Computed values

crystal, symmetry, functional, result
Mg2Y2Cu, Ibam, PET-OMat-S (machine-learned potential), unit-cell volume 482.5 Å³; number of formula units Z 4
orthorhombic AuPd2Ti2, Cmcm, r²SCAN, unit cell volume (20 atoms) 317.8 Å³
trigonal Zr2HfSi3C6, P31m, PBE, conventional cell volume 161.0 Å³; number of formula units Z 1
hexagonal InPt2Ca, P6_3/mmc, r²SCAN, unit cell volume (Z = 2) 162.6 Å³